r²SCAN predicts that CuAu-ordered GaAlN2 (space group P-4m2) has a vib. free energy (50 K) of 89 meV/atom, a vib. free energy (100 K) of 88 meV/atom, a vib. free energy (200 K) of 83 meV/atom, a vib. free energy (298 K) of 73 meV/atom, a vib. free energy (600 K) of 10 meV/atom and a vib. free energy (1000 K) of -126 meV/atom.
a learned potential, on slabs that it relaxed and DFT didn't predicts that Mn2SiN3 (space group Cmc21) has an average surface energy of the equilibrium crystal shape from slabs relaxed with a machine-learned potential rather than DFT of 1.56 J m⁻², an area fraction of the dominant facet family in the Wulff shape (MLIP-relaxed slabs, no DFT relaxation) of 33 %, an equilibrium morphology flatness from MLFF-optimised slabs without DFT re-optimisation of 1.03, an elongation of the equilibrium crystal shape from slabs relaxed with a machine-learned potential rather than DFT of 1.12 and a Wulff particle sphericity Ψ (surface slabs relaxed by a machine-learning force field, not DFT) of 0.90.
r²SCAN predicts that dirubidium monofluorophosphate (space group Pnma) has an average frequency weighted by the Rb partial VDOS of 81 cm⁻¹, an average frequency weighted by the P partial VDOS of 623 cm⁻¹, an average frequency weighted by the O partial VDOS of 459 cm⁻¹ and an average frequency weighted by the F partial VDOS of 300 cm⁻¹.
r²SCAN predicts that TiVW2 (space group Immm) has a net magnetization of 0.00 μB per atom.
r²SCAN gives Ni7InAs2 (space group I4/mmm) a Ni 3d contribution to N(EF) in states per eV per Ni atom of 0.56, an In 5s contribution to N(EF) in states per eV per In atom of 0.062, an In 5p contribution to N(EF) in states per eV per In atom of 0.14, an As 4s contribution to N(EF) in states per eV per As atom of 0.027 and an As 4p contribution to N(EF) in states per eV per As atom of 0.36.
r²SCAN gives SrMnCoP2 (space group I-4m2) an average Bader volume per Sr atom of 18.5 Å3, an average Bader volume per Mn atom of 11.3 Å3, an average Bader volume per Co atom of 12.7 Å3 and an average Bader volume per P atom of 23.1 Å3.
r²SCAN gives Gd3AlO6 (space group Cmc21) a net magnetization of 0.70 μB per atom.
r²SCAN predicts that Sr2PdCu4Ge3 (space group P-4m2) has an imaginary part of the interband dielectric function at 3 eV of 7.9 and an imaginary part of the interband dielectric function at 5 eV of 6.3.
r²SCAN with HSE06 band edges predicts that P on Ga's site in GaAl4P5 (space group Imm2) has a transition level ε(2+/1+) measured from the VBM of 1.24 eV, a transition level ε(2+/1+) measured down from the CBM of 1.03 eV, a transition level ε(1+/0) measured from the VBM of 1.50 eV, a transition level ε(1+/0) measured down from the CBM of 0.78 eV, a transition level ε(0/1−) measured from the VBM of 2.24 eV and a transition level ε(0/1−) measured down from the CBM of 0.03 eV.
r²SCAN with HSE06 band edges gives N on Cl's site in Sr2(CN2)Cl2 (space group C2/m) (in the growth that favours it most) (remark: further charges may be stable) a formation energy at the VBM for charge state +1 of 2.52 eV, a formation energy at the VBM for charge state 0 of 3.51 eV, a formation energy at the VBM for charge state -1 of 6.04 eV and a formation energy at the VBM for charge state -2 of 9.57 eV.
r²SCAN+U predicts that BaSrMn2O5 (space group P4/mmm) (at 600 K) has a lattice component of thermal conductivity (κl) of 4.1 W/(m·K), an isotope-pure lattice thermal conductivity (LTC) of 4.1 W/(m·K), a phonon thermal conductivity κph in grains of size 100 nm of 3.1 W/(m·K), a lattice heat diffusivity of 1.4 mm²/s, a CV per unit volume of 2.99 MJ/(m³ K) and a specific-heat-weighted anharmonic phonon linewidth in percent of frequency of 4.4.
r²SCAN gives the (10-10) facet of Lu2In (space group P63/mmc) (terminated by half a plane of Lu over LuIn) a surface energy σ of 1.19 J m⁻².
r²SCAN+rVV10 gives a MgTe(10-10) [P63mc]/CdS(11-20) [P63mc] junction an interface separation energy of 0.575 J m⁻², a shortest interatomic distance across the interface of 2.44 Å and an interfacial dipole of 0.110 eV.
r²SCAN + SOC predicts that MgAs2O6 (space group P-31m) has an energy separation of the spin-split valence bands of 0.00 meV, a valence-band spin-splitting constant of 0.00 eV Å, a spin-splitting energy ΔE (CB) of 0.00 meV and a conduction band spin splitting parameter αc of 0.00 eV Å.
MACE-MPA-0 (machine-learned potential) gives Hf2BSe (space group R3m) a bulk modulus K of 167 GPa.
r²SCAN+rVV10 predicts that Ba3PbI2 (space group C2/c) has a N(EF) including spin-orbit coupling of 0.15 per eV per atom.
r²SCAN gives Cu4Zn2Sn2Se7S (space group P1) (at 1.5 GPa) a lowest Γ-point phonon frequency excluding acoustic modes (imaginary reported as negative) of 40.81 cm⁻¹.
MS0 predicts that MgHf4N5 (space group I4/m) (+0.75% uniaxial strain along [001]) has a density of states N(E) averaged over approximately EF ± 0.2 eV of 0.201 states/eV per atom.
r²SCAN+rVV10 with HSE06 band edges predicts that an Ag(100) [Fm-3m]/LaOS(110) [Cmce] stack, coincidence cell 3 (remark: this method failed a lab check: a barrier's change between two metals on one substrate) has a Schottky barrier Φn of 1.80 eV and a Schottky barrier Φp of 0.715 eV.
r²SCAN+rVV10 predicts that a La2Si2O7(001) [P21/c]/GaAs(100) [F-43m] junction, coincidence cell 2 has an interface separation energy of 0.743 J m⁻², a shortest interatomic distance across the interface of 1.94 Å and an interfacial dipole of -1.57 eV.
r²SCAN predicts that BaMg2Si2O7 (space group C2/c) has an average on-site force constant of Ba of 85 N/m, an average on-site force constant of Mg of 198 N/m, an average on-site force constant of Si of 759 N/m and an average on-site force constant of O of 302 N/m.
HSE06 predicts that F 1s core electrons in BaPdF4 (space group I4/mcm) has a binding energy with respect to the top of the valence band of 681.31 eV.
G0W0 from r²SCAN, with spin-orbit coupling where it matters, averaged at 300 K, over all directions gives Tl2Si2O5 (space group Pbcn) (start: r²SCAN, carriers: holes) an average effective mass of holes in one-shot GW of 1.00 m_e.
r²SCAN gives Co3Pt3Cu (space group R3m) a ΔHf of 0.02 eV atom⁻¹.